compound & symmetry & theory & result \\
\hline
Zr4Zn & I4/m & r²SCAN & interband ε2 (3 eV) 15; interband ε2 (5 eV) 7.0 \\
CaAu$_2$ZnAl & I-4m2 & r²SCAN & interband ε2 (0.5 eV) 79; interband ε2 (0.75 eV) 33; interband ε2 (1 eV) 32; interband ε2 (1.25 eV) 27; interband ε2 (1.5 eV) 21; interband ε2 (2 eV) 12 \\
La$_2$MgSi$_2$ & P4/mbm & r²SCAN & interband ε2 (0.5 eV) 14; interband ε2 (0.75 eV) 14; interband ε2 (1 eV) 13; interband ε2 (1.25 eV) 15; interband ε2 (1.5 eV) 18; interband ε2 (2 eV) 24 \\
LaRh$_4$Ir$_2$ & I4/mmm & r²SCAN & interband ε2 (0.5 eV) 119; interband ε2 (0.75 eV) 71; interband ε2 (1 eV) 55; interband ε2 (1.25 eV) 38; interband ε2 (1.5 eV) 37; interband ε2 (2 eV) 28 \\